First-principles data

r2SCAN meta-GGA gives orthorhombic sodium iodate (#62) (T/K = 300) a median free path (heat carriers) of 6.7 nm, a median speed (heat carriers) of 2.0 km/s and a median lifetime (heat carriers) of 4.2 ps.
r2SCAN+rVV10 with HSE06 band edges predicts that interstitial H in Ca4Bi2O (I4/mmm) (in the growth that favours it most) has a formation energy with Fermi level in mid gap of 1.26 eV.
r2SCAN meta-GGA gives rhombohedral Ga₂Al₃P₃As₂ (#160) (+0.5% equibiaxial strain in (0001)) a lowest optical phonon at the zone centre (negative if imaginary) of 53.90 cm⁻¹, a mean electronic relative permittivity of 8.655 and a long-wavelength refractive index (mean over directions) of 2.942.
r2SCAN meta-GGA gives tetragonal Ca₂MgCu₄Ga₃ (#115) a bulk modulus of 71 GPa.
r2SCAN meta-GGA predicts that monoclinic FeTi₂Si₂ (#12) (-2% equibiaxial strain in (001)) has a longest distance from Fe to its first shell of neighbours of 2.307 Å and a strain normal to the (001) plane of 1.140 %.
optB86b-vdW gives rhombohedral Ta₂VN₃ (#155) a volume of 10.1 Å³ per atom.
r2SCAN+rVV10 gives monoclinic Cs₂Ge₃Br₈ (#12) a nearest neighbours (Ge–Br) of 2.68 Å and a nearest neighbours (Cs–Br) of 3.51 Å.
r2SCAN meta-GGA predicts that L21 Ni₂TiGa has a nearest neighbours (Ni–Ga) of 2.53 Å and a nearest neighbours (Ni–Ti) of 2.53 Å.
MACE-MPA-0 (machine-learned potential) gives Heusler UNi₂In a formation energy of -0.10 eV per atom.
r2SCAN meta-GGA predicts that KNaNbOF5 (Pna21) has a bulk modulus of 30 GPa.
r2SCAN with spin–orbit coupling predicts that trigonal GaGeSb (#164) (remark: The undoped crystal's own electrons and holes change the coefficient by 10 μV/K or more up to 10²⁰ per cm³ at 300 K, up to 10²⁰ at 600 K and up to 10²⁰ at 900 K, and the second set's often at heavier doping and lower temperature too. Those values hang on the overlap, and on giving electrons and holes the same relaxation time. r2SCAN can close a real gap) has a undoped Seebeck coefficient (900 K) of -1 μV/K.
HSE06 hybrid DFT gives holes trapped by the film itself in a-O₆₀Sr₂₀Ti₂₀ (remark: this method missed its lab check; a learned potential made the glass) a standard deviation over sites of the vertical level above valence band (charge +1 to 0) of 0.37 eV.
r2SCAN+rVV10 gives monoclinic Ag₂InSe₃ (#9) a field gradient Vzz (In) of -3.61 ×10²¹ V/m², a field gradient's asymmetry (In) of 0.92, a quadrupole coupling size (In) of 67.4 MHz and a highest NQR line (In) of 10.4 MHz.
r2SCAN+rVV10 gives a-SiO₂–SnO₂–Ga₂O₃–In₂O₃ (38.2 mol% SiO₂, 34.4 mol% SnO₂, 14.6 mol% Ga₂O₃, 12.7 mol% In₂O₃) (remark: a learned potential made the glass; this method failed its lab check; its conductivities tend to be low) a Allen-Feldman thermal conductivity (600 K) of 0.771 W/(m K).
DFT (PBEsol) gives trigonal AuIn₂SnBi (#156) a volume of 26.7 Å³ per atom.
DFT (PBEsol) gives a neutral vacant Ga site (Va_{Ga}) in monoclinic CaYIr₂Ga (#5) (35-site supercell) a density of states within about 0.4 eV of the Fermi level of 0.487 states/eV per atom.